- LiCa2Rh3 in R-3m, no. 166: r²SCAN electric field gradient Vzz at Li -0.27 ×10²¹ V/m², (Vxx − Vyy)/Vzz at the Li site 0.00, Li quadrupolar coupling magnitude 0.262 MHz, highest zero-field quadrupole resonance frequency of the Li nuclei 0.131 MHz, electric field gradient Vzz at Ca -0.99 ×10²¹ V/m², (Vxx − Vyy)/Vzz at the Ca site 0.00
- FeAmTeO6 in P-31c, no. 163: r2SCAN+U electric field gradient Vzz at Fe 2.53 ×10²¹ V/m², (Vxx − Vyy)/Vzz at the Fe site 0.15, electric field gradient Vzz at Te 1.94 ×10²¹ V/m², (Vxx − Vyy)/Vzz at the Te site 0.45, electric field gradient Vzz at O 9.73 ×10²¹ V/m², (Vxx − Vyy)/Vzz at the O site 0.54